Computed values

We ran HSE06 on AgHg2InSe4 (I-42m, No. 121) and found that its volume of the conventional unit cell (Z = 2) is 461.8 Å³.
When Sc4SbS2 (Cmcm, No. 63) is calculated with r²SCAN, the volume of the conventional unit cell (Z = 4) is 571.5 Å³.
When TiSi2O6 (Cc, No. 9) is calculated with MACE-MPA-0 (machine-learned potential), the volume of the conventional unit cell (36 atoms) is 558.2 Å³.
We ran r²SCAN on Mn12RuSn3 (Im-3m, No. 229) and found that its volume of the conventional unit cell (32 atoms) is 496.6 Å³ and its volume per atom is 15.52 Å³.
When NiPtH6 (R-3, No. 148) is calculated with PBEsol, the volume of the conventional unit cell (hexagonal axes) is 169.2 Å³ and the number of formula units Z is 3.
When ilmenite (iron(II) titanate) is calculated with PET-OMat-S (machine-learned potential), the volume of the conventional unit cell (hexagonal axes, 30 atoms) is 327.7 Å³.
When Ti2RhPtCu2Al2 (P-4m2, No. 115) is calculated with PBEsol, the volume of the conventional unit cell (Z = 1) is 111.0 Å³ and the volume per atom is 13.87 Å³.
When Rb2NbMnF6 (Fm-3m, No. 225) is calculated with PBEsol, the volume of the conventional unit cell (40 atoms) is 625.4 Å³.
We ran SevenNet-l3i5 (machine-learned potential) on In2O3 (Pnma) and found that its volume of the conventional unit cell (20 atoms) is 254.1 Å³.
When Y5AsSe3Te3 (P3m1, No. 156) is calculated with LDA, the volume of the conventional unit cell (Z = 1) is 327.5 Å³.
We ran r²SCAN on CuV2Te4 (Pm) and found that its volume of the conventional unit cell (7 atoms) is 175.4 Å³.
We ran PBEsol on Cs2KRbCa4Bi4 (I4mm) and found that its volume of the conventional unit cell is 1016 Å³ and its number of formula units Z is 2.
We ran r2SCAN+rVV10 on Sr3GeBr2 (Immm, No. 71) and found that its volume of the conventional unit cell is 399.4 Å³ and its number of formula units Z is 2.
We ran r²SCAN on Fe3N2S (Imm2) and found that its volume of the conventional unit cell (Z = 2) is 154.7 Å³.
We ran r²SCAN on Y2MnNi2 (Cmce, No. 64) and found that its volume of the conventional unit cell (20 atoms) is 378.2 Å³.
We ran PET-OMAD-S (machine-learned potential) on ordered Sc0.5Ga0.5N (Imma, No. 74) and found that its volume of the conventional unit cell is 331.6 Å³ and its number of atoms in the cell is 32.